Pd8Cu2Te (C2/m) was studied in r²SCAN, where its computed band gap equals 0.00 eV.
Within HSE06 + spin-orbit coupling, electrons in CsSn2Br5 (I4/mcm) is found to have a (S²σ/τ)_max at room temperature subject to abs(S) ≥ 100 μV/K of 7.1 ×10¹⁰ W/(m K² s) and a (S²σ/τ)_max at T = 600 K subject to abs(S) ≥ 100 μV/K of 15 ×10¹⁰ W/(m K² s).